DFT results

Calculations on MgTl2Se4 (R-3m) with rVV10 (remark: without LO-TO splitting) yield a top zone-centre optical mode of 222 1/cm. With r2SCAN meta-GGA, we obtain for the LaPdSn2 (001) surface (Cmcm) (6.9 Å slab) a workfunction of 4.00 eV.